Calculated properties

KAl3(SO4)2(OH)6 [R-3m] / r²SCAN / isochoric heat capacity (50 K): 34 J/(mol K) / isochoric heat capacity (100 K): 114 J/(mol K) / isochoric heat capacity (200 K): 260 J/(mol K) / isochoric heat capacity (298 K): 361 J/(mol K) / isochoric heat capacity (600 K): 504 J/(mol K) / isochoric heat capacity (1000 K): 567 J/(mol K); vs lab value: heat capacity = 372.6 J/(mol K) (298.15 K)
AsMgO6Pt [P-31c] / r²SCAN / isochoric heat capacity (50 K): 15.3 J/(mol K) / isochoric heat capacity (100 K): 51.3 J/(mol K) / isochoric heat capacity (200 K): 119.7 J/(mol K) / isochoric heat capacity (298 K): 160.2 J/(mol K) / isochoric heat capacity (600 K): 204.3 J/(mol K) / isochoric heat capacity (1000 K): 216.9 J/(mol K)
Au2O8Sr5 [I4/mmm] / r²SCAN / isochoric heat capacity (50 K): 75 J/(mol K) / isochoric heat capacity (100 K): 166 J/(mol K) / isochoric heat capacity (200 K): 270 J/(mol K) / isochoric heat capacity (298 K): 316 J/(mol K) / isochoric heat capacity (600 K): 357 J/(mol K) / isochoric heat capacity (1000 K): 368 J/(mol K)
GeHfS [P4/nmm] / r²SCAN / isochoric heat capacity (50 K): 15.6 J/(mol K) / isochoric heat capacity (100 K): 41.1 J/(mol K) / isochoric heat capacity (200 K): 62.7 J/(mol K) / isochoric heat capacity (298 K): 69.0 J/(mol K) / isochoric heat capacity (600 K): 73.2 J/(mol K) / isochoric heat capacity (1000 K): 74.4 J/(mol K)